| formula | space group | system | theory | remark | result |
|---|---|---|---|---|---|
| NASICON-type MgTi4(PO4)6 | - | holes in the valence band | r²SCAN with spin–orbit coupling | - | highest power factor over relaxation time (300 K) 7.4 ×10¹⁰ W/(m K² s); highest power factor over relaxation time (600 K) 11 ×10¹⁰ W/(m K² s); highest power factor over relaxation time (900 K) 11 ×10¹⁰ W/(m K² s) |
| monoclinic AsSe2 | C2 | holes in the valence band | r²SCAN with spin–orbit coupling | - | highest power factor over relaxation time (300 K) 11 ×10¹⁰ W/(m K² s); highest power factor over relaxation time (600 K) 28 ×10¹⁰ W/(m K² s); highest power factor over relaxation time (900 K) 43 ×10¹⁰ W/(m K² s) |
| tetragonal Zr2Ni2InBi | I-42d | electron carriers | r²SCAN with spin–orbit coupling | The undoped crystal's own electrons and holes change the coefficient by 10 μV/K or more up to 10¹⁹ per cm³ at 600 K and up to 10²⁰ at 900 K, and the second set's often at heavier doping and lower temperature too. Those values hang on the gap, and on giving electrons and holes the same relaxation time. HSE06 gives these bands a gap of 0.50 eV | highest power factor over relaxation time (300 K) 15 ×10¹⁰ W/(m K² s); highest power factor over relaxation time (600 K) 35 ×10¹⁰ W/(m K² s); highest power factor over relaxation time (900 K) 58 ×10¹⁰ W/(m K² s) |
| monoclinic C12H18BaN8O10 | C2 | electron carriers | r²SCAN with spin–orbit coupling | The electrons are so heavy that they may hop rather than move in bands, which the calculation assumes | highest power factor over relaxation time (300 K) 6.2 ×10¹⁰ W/(m K² s); highest power factor over relaxation time (600 K) 7.7 ×10¹⁰ W/(m K² s); highest power factor over relaxation time (900 K) 7.1 ×10¹⁰ W/(m K² s) |
| monoclinic BiInS | C2/m | electron carriers | r²SCAN with spin–orbit coupling | The undoped crystal's own electrons and holes change the coefficient by 10 μV/K or more up to 10¹⁸ per cm³ at 600 K and up to 10¹⁹ at 900 K, and the second set's often at heavier doping and lower temperature too. Those values hang on the gap, and on giving electrons and holes the same relaxation time. r2SCAN usually makes a gap too narrow. HSE06 gives these bands a gap of 0.41 eV | highest power factor over relaxation time (with a coefficient of at least 100 microvolt per K, 300 K) 3.3 ×10¹⁰ W/(m K² s); highest power factor over relaxation time (with a coefficient of at least 100 microvolt per K, 600 K) 9.0 ×10¹⁰ W/(m K² s); highest power factor over relaxation time (with a coefficient of at least 100 microvolt per K, 900 K) 21 ×10¹⁰ W/(m K² s) |
| zinc-blende GaAs | F-43m | electrons | r²SCAN with spin–orbit coupling | - | highest power factor over relaxation time (300 K) 11 ×10¹⁰ W/(m K² s); highest power factor over relaxation time (600 K) 36 ×10¹⁰ W/(m K² s); highest power factor over relaxation time (900 K) 71 ×10¹⁰ W/(m K² s) |
| tetragonal Cu2GaBS4 | I-4 | holes in the valence band | r²SCAN with spin–orbit coupling | - | highest power factor over relaxation time (300 K) 24 ×10¹⁰ W/(m K² s); highest power factor over relaxation time (600 K) 50 ×10¹⁰ W/(m K² s); highest power factor over relaxation time (900 K) 59 ×10¹⁰ W/(m K² s) |
| Ba3La4O9 | R3 | electrons | r²SCAN with spin–orbit coupling | - | highest power factor over relaxation time (300 K) 3.1 ×10¹⁰ W/(m K² s); highest power factor over relaxation time (600 K) 6.7 ×10¹⁰ W/(m K² s); highest power factor over relaxation time (900 K) 8.3 ×10¹⁰ W/(m K² s) |
| orthorhombic Na2PtO2 | Immm | electron carriers | HSE06 with spin–orbit coupling | - | highest power factor over relaxation time (300 K) 18 ×10¹⁰ W/(m K² s); highest power factor over relaxation time (600 K) 38 ×10¹⁰ W/(m K² s); highest power factor over relaxation time (900 K) 60 ×10¹⁰ W/(m K² s) |
| monoclinic RhSbAs | P2_1/c | electron carriers | HSE06 with spin–orbit coupling | - | highest power factor over relaxation time (300 K) 22 ×10¹⁰ W/(m K² s); highest power factor over relaxation time (600 K) 61 ×10¹⁰ W/(m K² s); highest power factor over relaxation time (900 K) 95 ×10¹⁰ W/(m K² s) |
| monoclinic BaBiO3 | C2/m | electron carriers | r²SCAN with spin–orbit coupling | The undoped crystal's own electrons and holes change the coefficient by 10 μV/K or more up to 10¹⁸ per cm³ at 300 K, up to 10¹⁹ at 600 K and up to 10²⁰ at 900 K, and the second set's often at heavier doping and lower temperature too. Those values hang on the gap, and on giving electrons and holes the same relaxation time. r2SCAN usually makes a gap too narrow. HSE06 gives these bands a gap of 0.59 eV | highest power factor over relaxation time (300 K) 6.3 ×10¹⁰ W/(m K² s); highest power factor over relaxation time (600 K) 22 ×10¹⁰ W/(m K² s); highest power factor over relaxation time (900 K) 41 ×10¹⁰ W/(m K² s) |
| IrSb3 | Im-3 | holes | r²SCAN with spin–orbit coupling | The undoped crystal's own electrons and holes change the coefficient by 10 μV/K or more up to 10¹⁸ per cm³ at 600 K and up to 10¹⁸ at 900 K, and the second set's often at heavier doping and lower temperature too. Those values hang on the gap, and on giving electrons and holes the same relaxation time. HSE06 gives these bands a gap of 0.70 eV | highest power factor over relaxation time (with a coefficient of at least 100 microvolt per K, 900 K) 5.6 ×10¹⁰ W/(m K² s) |
| monoclinic HfSnSi2O7 | C2 | electron carriers | HSE06 with spin–orbit coupling | - | highest power factor over relaxation time (300 K) 5.7 ×10¹⁰ W/(m K² s); highest power factor over relaxation time (600 K) 15 ×10¹⁰ W/(m K² s); highest power factor over relaxation time (900 K) 25 ×10¹⁰ W/(m K² s) |
| Sr2(CN2)Cl2 | C2/m | electrons | HSE06 with spin–orbit coupling | - | highest power factor over relaxation time (300 K) 3.3 ×10¹⁰ W/(m K² s); highest power factor over relaxation time (600 K) 13 ×10¹⁰ W/(m K² s); highest power factor over relaxation time (900 K) 22 ×10¹⁰ W/(m K² s) |
| Al2Si4O10(O2) | P-1 | electrons | HSE06 with spin–orbit coupling | The electrons are so heavy that they may hop rather than move in bands, which the calculation assumes | highest power factor over relaxation time (300 K) 3.5 ×10¹⁰ W/(m K² s); highest power factor over relaxation time (600 K) 3.2 ×10¹⁰ W/(m K² s); highest power factor over relaxation time (900 K) 2.4 ×10¹⁰ W/(m K² s) |
| cubic Sr2AgBi | Fm-3m | holes in the valence band | HSE06 with spin–orbit coupling | - | highest power factor over relaxation time (with a coefficient of at least 100 microvolt per K, 300 K) 8.2 ×10¹⁰ W/(m K² s); highest power factor over relaxation time (with a coefficient of at least 100 microvolt per K, 600 K) 50 ×10¹⁰ W/(m K² s) |
| Zr2Ni2GaBi | I-42d | holes | HSE06 with spin–orbit coupling | - | highest power factor over relaxation time (300 K) 17 ×10¹⁰ W/(m K² s); highest power factor over relaxation time (600 K) 38 ×10¹⁰ W/(m K² s); highest power factor over relaxation time (900 K) 53 ×10¹⁰ W/(m K² s) |
| rhombohedral CuTaF6 | R-3 | electron carriers | r²SCAN with spin–orbit coupling | The undoped crystal's own electrons and holes change the coefficient by 10 μV/K or more up to 10¹⁹ per cm³ at 900 K, and the second set's often at heavier doping and lower temperature too. Those values, of which some even have their sign reversed, hang on the gap, and on giving electrons and holes the same relaxation time. r2SCAN usually makes a gap too narrow. HSE06 gives these bands a gap of 2.69 eV; The electrons are so heavy that they may hop rather than move in bands, which the calculation assumes | highest power factor over relaxation time (300 K) 13 ×10¹⁰ W/(m K² s); highest power factor over relaxation time (600 K) 12 ×10¹⁰ W/(m K² s); highest power factor over relaxation time (900 K) 9.3 ×10¹⁰ W/(m K² s) |
| triclinic Ba4ZrN4 | P-1 | electron carriers | r²SCAN with spin–orbit coupling | - | highest power factor over relaxation time (300 K) 5.9 ×10¹⁰ W/(m K² s); highest power factor over relaxation time (600 K) 14 ×10¹⁰ W/(m K² s); highest power factor over relaxation time (900 K) 21 ×10¹⁰ W/(m K² s) |
| chalcopyrite CdSnAs2 | - | holes in the valence band | r²SCAN with spin–orbit coupling | The undoped crystal's own electrons and holes change the coefficient by 10 μV/K or more up to 10¹⁹ per cm³ at 300 K, up to 10¹⁹ at 600 K and up to 10²⁰ at 900 K, and the second set's often at heavier doping and lower temperature too. Those values, of which some even have their sign reversed, hang on the gap, and on giving electrons and holes the same relaxation time. r2SCAN usually makes a gap too narrow. HSE06 gives these bands a gap of 0.25 eV | highest power factor over relaxation time (with a coefficient of at least 100 microvolt per K, 300 K) 5.9 ×10¹⁰ W/(m K² s); highest power factor over relaxation time (with a coefficient of at least 100 microvolt per K, 600 K) 27 ×10¹⁰ W/(m K² s) |
| monoclinic Sr2AlSiP | P2_1/m | holes in the valence band | r²SCAN with spin–orbit coupling | The undoped crystal's own electrons and holes change the coefficient by 10 μV/K or more up to 10¹⁸ per cm³ at 600 K and up to 10¹⁹ at 900 K, and the second set's often at heavier doping and lower temperature too. Those values hang on the gap, and on giving electrons and holes the same relaxation time. r2SCAN usually makes a gap too narrow. HSE06 gives these bands a gap of 0.73 eV | highest power factor over relaxation time (300 K) 5.9 ×10¹⁰ W/(m K² s); highest power factor over relaxation time (600 K) 16 ×10¹⁰ W/(m K² s); highest power factor over relaxation time (900 K) 23 ×10¹⁰ W/(m K² s) |
| cubic PtIn8O8 | Fm-3m | holes in the valence band | HSE06 with spin–orbit coupling | - | highest power factor over relaxation time (300 K) 17 ×10¹⁰ W/(m K² s); highest power factor over relaxation time (600 K) 20 ×10¹⁰ W/(m K² s); highest power factor over relaxation time (900 K) 20 ×10¹⁰ W/(m K² s) |
| monoclinic Pb2O(OH)I | C2/m | holes in the valence band | r²SCAN with spin–orbit coupling | - | highest power factor over relaxation time (300 K) 17 ×10¹⁰ W/(m K² s); highest power factor over relaxation time (600 K) 32 ×10¹⁰ W/(m K² s); highest power factor over relaxation time (900 K) 40 ×10¹⁰ W/(m K² s) |
| rhombohedral Bi2TeS2 | R3m | holes in the valence band | r²SCAN with spin–orbit coupling | The undoped crystal's own electrons and holes change the coefficient by 10 μV/K or more up to 10¹⁸ per cm³ at 300 K, up to 10¹⁹ at 600 K and up to 10²⁰ at 900 K, and the second set's often at heavier doping and lower temperature too. Those values, of which some even have their sign reversed, hang on the gap, and on giving electrons and holes the same relaxation time. r2SCAN usually makes a gap too narrow. HSE06 gives these bands a gap of 0.31 eV | highest power factor over relaxation time (300 K) 9.7 ×10¹⁰ W/(m K² s); highest power factor over relaxation time (600 K) 33 ×10¹⁰ W/(m K² s); highest power factor over relaxation time (900 K) 62 ×10¹⁰ W/(m K² s) |